Within r2SCAN+U, HfPtNiO₆ in P4₂nm is found to have a mean on site force constant (Ni) of 204 N/m, a mean on site force constant (Pt) of 732 N/m, a mean on site force constant (Hf) of 232 N/m and a mean on site force constant (O) of 215 N/m.
Within r2SCAN+U, MgMn2F6 in R-3 is found to have a mean on site force constant (Mg) of 201 N/m, a mean on site force constant (Mn) of 172 N/m and a mean on site force constant (F) of 107 N/m.